When monoclinic Bi6CaIn3Sr2 (C2/m, no. 12) is calculated with r²SCAN, the cell volume (Z = 2) is 738.0 Å³.
When trigonal N2Y3 (P-3m1, no. 164) is calculated with r2SCAN+D4, the cell volume is 91.40 Å³ and the number of formula units Z is 1.
When orthorhombic Cr5Fe (Cmmm, no. 65) is calculated with MEAM (force field), the cell volume is 143.0 Å³ and the number of formula units Z is 2.
When tetragonal AlHf4In5 (P4/m, no. 83) is calculated with r²SCAN, the cell volume is 209.6 Å³ and the number of formula units Z is 1.
We ran r²SCAN on WFe2CoP2 (Pmn21) and found that its cell volume (Z = 2) is 139.9 Å³.
When orthorhombic MoPtW2 (Pmmm, no. 47) is calculated with optB88-vdW, the cell volume is 63.89 Å³ and the number of atoms in the cell is 4.
We ran PET-OMat-S (machine-learned potential) on BaPbS2 (P21/c) and found that its cell volume is 509.8 Å³, its number of formula units Z is 4 and its volume per atom is 31.86 Å³.
When NaCl-type InTe is calculated with HSE, the cell volume (Z = 4) is 240.9 Å³.
When tetragonal AlIn2NSb2 (I-4m2, no. 119) is calculated with HISS, the cell volume (12 atoms) is 299.6 Å³.
We ran GGA-PBEsol on hexagonal Al3PdRh2Zr3 (P-62m, no. 189) and found that its cell volume is 153.2 Å³ and its number of formula units Z is 1.
We ran r2SCAN+U on monoclinic CaCrF5 (C2/c, no. 15) and found that its cell volume (28 atoms) is 395.6 Å³.
We ran HSE on Cu2Sb-type AlGeMn (P4/nmm, no. 129) (remark: doubtful) and found that its cell volume is 99.14 Å³ and its number of formula units Z is 2.
We ran r²SCAN on tetragonal BaRu2Sb2 (I4/mmm, no. 139) and found that its cell volume (Z = 2) is 246.4 Å³.
When tetragonal AsLuO8VY (I-4m2, no. 119) is calculated with SevenNet-l3i5 (machine-learned potential), the cell volume is 320.8 Å³, the number of formula units Z is 2 and the volume per atom is 13.37 Å³.
When monoclinic GeS4Si3 (Cm, no. 8) is calculated with vdW-DF3-opt2, the cell volume (16 atoms) is 359.1 Å³.
We ran r2SCAN+rVV10 on hexagonal BaO5Sr4 (P63/mmc, no. 194) and found that its cell volume is 351.8 Å³, its number of atoms in the cell is 20 and its volume per atom is 17.59 Å³.
We ran r²SCAN on tetragonal Al3Ba2Ga5 (P-4m2, no. 115) and found that its cell volume is 228.0 Å³ and its number of atoms in the cell is 10.
We ran HSE on orthorhombic CaN6 (Fddd, no. 70) and found that its cell volume (Z = 8) is 753.2 Å³.
When orthorhombic Co5MnTl6 (Cmmm, no. 65) is calculated with r²SCAN (remark: doubtful), the cell volume (24 atoms) is 424.8 Å³.
We ran r2SCAN+rVV10 on monoclinic CdI4KRb (P21/m, no. 11) and found that its cell volume is 606.6 Å³ and its number of formula units Z is 2.
We ran PBE0 on LiYF4 (I41/a) and found that its cell volume (24 atoms) is 287.5 Å³.
When orthorhombic Cd2Ir (Cmcm, no. 63) is calculated with r²SCAN, the cell volume (12 atoms) is 251.4 Å³ and the volume per atom is 20.95 Å³.
We ran GGA-PBEsol on triclinic CaGe2O5 and found that its cell volume is 182.2 Å³, its number of atoms in the cell is 16 and its volume per atom is 11.39 Å³.
We ran PET-OMat-S (machine-learned potential) on beta-MoB2 (R-3m) and found that its cell volume (hexagonal axes, 18 atoms) is 165.5 Å³.
When orthorhombic BRe3 (Cmcm, no. 63) is calculated with r²SCAN, the cell volume (Z = 4) is 197.6 Å³ and the volume per atom is 12.35 Å³.
We ran GGA-PBEsol on rhombohedral Al6As3GaSb4 (R3m, no. 160) and found that its cell volume (hexagonal axes, 42 atoms) is 1104 Å³.
We ran r²SCAN on orthorhombic AlRuTh (Pnma, no. 62) and found that its cell volume (Z = 4) is 241.6 Å³.
When hexagonal CrS (P63/mmc, no. 194) is calculated with PET-OMat-S (machine-learned potential) (remark: not the ground state), the cell volume is 59.46 Å³ and the number of atoms in the cell is 4.
When cubic BNbO4 (F-43m, no. 216) is calculated with SevenNet-0 (machine-learned potential), the cell volume (Z = 4) is 448.0 Å³.
When orthorhombic Br3IZr2 (Pmn21, no. 31) is calculated with r2SCAN+rVV10, the cell volume is 332.5 Å³ and the number of formula units Z is 2.
We ran r²SCAN on tetragonal C3Ta2Ti (I4/mmm, no. 139) and found that its cell volume (12 atoms) is 129.8 Å³ and its volume per atom is 10.82 Å³.
When Ag2HgGeSeS3 (Cm) is calculated with r²SCAN, the cell volume is 382.1 Å³ and the number of formula units Z is 2.